Calculated properties

Within MS2, monoclinic KAsSe2 (space group Cc) is found to have a formation enthalpy of -0.67 eV/atom.